Calculated properties

r2SCAN+rVV10 run on zircon-type HfSiO4(101) with a cubic Si(110) overlayer, coincidence cell 3 finished: work of separation = 0.957 J/m², shortest distance across = 1.74 Å, interface dipole = 1.17 eV
r2SCAN+rVV10 run on cubic AgBr(100) with a half-Heusler YPtSb(100) overlayer finished: work of separation = 1.15 J/m², shortest distance across = 2.75 Å, interface dipole = -0.489 eV
r2SCAN+rVV10 run on In(101)/α-MoB-structured WB(112) interface finished: work of separation = 1.82 J/m², work of adhesion (at most twice the metal's surface energy) = 1.03 J/m², contact angle = 0 degrees, spacing = 2.09 Å
r2SCAN+rVV10 run on cubic C(100) with a pyroxene-type BiGaO3(100) overlayer finished: work of separation = 2.22 J/m², shortest distance across = 1.41 Å
r2SCAN+rVV10 run on Sb(0001)/N-ended ε-Fe2N-structured Ta2N(11−21) interface finished: work of separation = 0.72 J/m², contact angle = 0 degrees, spacing = 1.99 Å
r2SCAN+rVV10 run on P42/mnm ZnF2(100) on P-4m2 InGaSb2(112) [zincblende (110)] finished: work of separation = 0.577 J/m², shortest distance across = 1.99 Å, interface dipole = 0.783 eV
r2SCAN+rVV10 run on F-43m ZnSe(110) on P-62m CaP(10-10) finished: work of separation = 0.961 J/m², shortest distance across = 2.34 Å, interface dipole = 1.13 eV
r2SCAN+rVV10 run on F-43m CdSe(110) on P-4m2 InGaSb2(100) [zincblende (110)] finished: work of separation = 1.03 J/m², shortest distance across = 2.67 Å, interface dipole = 0.34 eV
r2SCAN+rVV10 run on cubic PbSe(100) with a cubic AlAs(110) overlayer finished: work of separation = 0.48 J/m², shortest distance across = 2.42 Å, interface dipole = 1.14 eV
r2SCAN+rVV10 run on Sn(100)/orthorhombic perovskite-structured LaGaO3(100) interface (remark: this method failed a lab check: a work of adhesion's change between two substrates) finished: work of separation = 0.89 J/m², work of adhesion (at most twice the metal's surface energy) = 0.89 J/m²
r2SCAN+rVV10 run on orthorhombic Bi2TeO6(110) with a tetragonal AgInS2(110) overlayer finished: work of separation = 0.991 J/m², shortest distance across = 2.12 Å, interface dipole = 0.682 eV
r2SCAN+rVV10 run on rhombohedral LaCuO3(01-12) with a rhombohedral Sb(0001) overlayer finished: work of separation = 2.02 J/m², shortest distance across = 1.96 Å, contact potential = -2.01 eV